compound; symmetry; case; method; result
ThRu4P12; Im-3; at 600 K; DFT-r2SCAN; "third-order force as a percentage of the second-order force for classical thermal displacements 17; four-phonon percentage of the total scattering rate of heat-carrying phonons 9; Wigner coherence term as a percentage of total κ_L 6"
Zr(SO4)2; Pnma; at 300 K; DFT-r2SCAN; third-order force as a percentage of the second-order force for classical thermal displacements 13
Ge2 O7 Sc1 Y1; C2, no. 5; at 300 K; DFT-r2SCAN; third-order force as a percentage of the second-order force for classical thermal displacements 15
LaPtAlO6; P312; at 300 K; DFT-r2SCAN; "third-order force as a percentage of the second-order force for classical thermal displacements 15; four-phonon percentage of the total scattering rate of heat-carrying phonons 5; Wigner coherence term as a percentage of total κ_L 4"
Ca7 N6 Sn1; Ibam, no. 72; at 300 K; DFT-r2SCAN; "third-order force as a percentage of the second-order force for classical thermal displacements 17; four-phonon percentage of the total scattering rate of heat-carrying phonons 15; Wigner coherence term as a percentage of total κ_L 24"
Pt7Cu; Fm-3m; at 600 K; DFT-r2SCAN; "third-order force as a percentage of the second-order force for classical thermal displacements 21; four-phonon percentage of the total scattering rate of heat-carrying phonons 13"
F1 Ir1 Se2; R3m, no. 160; at 600 K; r2SCAN+rVV10; "third-order force as a percentage of the second-order force for classical thermal displacements 21; four-phonon percentage of the total scattering rate of heat-carrying phonons 34; Wigner coherence term as a percentage of total κ_L 3"
F6 Ir1 Ni1; R-3, no. 148; at 600 K; r2SCAN+U; "third-order force as a percentage of the second-order force for classical thermal displacements 25; four-phonon percentage of the total scattering rate of heat-carrying phonons 16; Wigner coherence term as a percentage of total κ_L 10"